Calculated properties

anosovite-type Ta3N5 / r2SCAN / magnetic moment per formula unit 0.00 μB
cubic K2Sn2O3 / r2SCAN+rVV10 / magnetic moment per formula unit 0.00 μB